DFT results

formula & space group & case & functional & remark & result \\
\hline
spinel Al2MgSe4 & - & - & r2SCAN+rVV10 & - & ρ 4.24 g/cm^3; formation energy with respect to competing phases 33 meV atom⁻¹; E_coh 3.99 eV per atom \\
Cu3FrNa2P2 & R-3m, No. 166 & - & DFT-r2SCAN & - & E(VB) − E(VB−1) 0.00 eV \\
Sc3Se4Y & Cmmm, No. 65 & - & DFT-r2SCAN & - & ⟨V_Bader⟩(Y) 15.4 Å³; ⟨V_Bader⟩(Sc) 11.8 Å³; ⟨V_Bader⟩(Se) 29.8 Å³ \\
Ho2PoS2 & Immm, No. 71 & (010) slab & r2SCAN+rVV10 & - & surface energy per unit area 0.6 J m⁻² \\
LiLuS3Sr & C2/m, No. 12 & - & DFT-r2SCAN & - & bulk modulus B0 61 GPa \\
Ga3La3Pd2 & P-62m, No. 189 & - & DFT-r2SCAN & - & n(Ga 4s) per atom summed over filled states 1.2; occupied Ga 4s band centre relative to EF -5.83 eV; n(Ga 4p) per atom summed over filled states 2.0; occupied Ga 4p band centre relative to EF -1.85 eV \\
Al5Cd4CsTe12 & P1, No. 1 & - & HSE06+D3 & - & theoretical Eg^dir 2.74 eV; bandgap calculated with spin–orbit coupling (SOC) 2.50 eV; ρ 5.31 g/cm^3; formation energy with respect to competing phases -8 meV atom⁻¹ \\
CuNaS3Zr & Cmcm, No. 63 & electrons in the conduction band & HSE06 + spin-orbit coupling & - & S (300 K, doping 1e+18 cm⁻³) -549 uV/K; S (300 K, doping 1e+19 cm⁻³) -355 uV/K; S (300 K, doping 1e+20 cm⁻³) -188 uV/K; S (300 K, doping 1e+21 cm⁻³) -65 uV/K \\
HgNaSe & C2/m, No. 12 & - & r2SCAN+rVV10 & - & cell volume per atom 27 Å³/atom \\
Fr2CuCr4O14·2H2O & P-1, No. 2 & - & r2SCAN+U & - & energy above the ground-state hull 0.0 meV atom⁻¹; ρ 3.98 g/cm^3; formation enthalpy with spin-orbit coupling -1.572 eV per atom \\
Po3SSr4 & Pm-3m, No. 221 & - & DFT-r2SCAN & - & cell volume per atom 37 Å³/atom \\
Cl2SiTb2 & P-3m1, No. 164 & P(Si), at the chemical potential limit most favorable to the defect & r2SCAN+rVV10 with HSE06 band edges & Its formation energy is below zero at every Fermi level, so either the crystal takes up this defect in bulk, or a competing phase that would limit it isn't listed & formation energy in the +1 charge state with the Fermi level at the valence band maximum -0.37 eV; formation energy in the 0 charge state with the Fermi level at the valence band maximum -0.18 eV \\
4H SiC (11-20)/monoclinic Nb2O5 (100) heterointerface & - & - & r2SCAN+rVV10 with HSE06 band edges & - & valence band offset Ev(SiC) − Ev(Nb2O5) 2.01 eV; conduction band offset Ec(SiC) − Ec(Nb2O5) 1.05 eV \\
orthorhombic tungsten diphosphide & - & - & DFT-r2SCAN & - & energy below which phonons contribute half of the electrical resistivity at 77 K 19 meV \\
Li2ZnSiO4 & C2/m & - & MACE-MPA-0 (machine-learned potential) & - & Hill-averaged shear modulus GH 47.89 GPa; aggregate Young's modulus Y (VRH) 121.0 GPa; Hill-averaged Poisson ratio 0.263; aggregate compressional wave velocity VP 6.107 km/s; aggregate shear-wave velocity VS 3.464 km/s; elastic-constant Debye temperature TD 553.1 K \\
Ca5YZn6 & Cmmm & - & DFT-r2SCAN & - & bulk modulus B0 41 GPa \\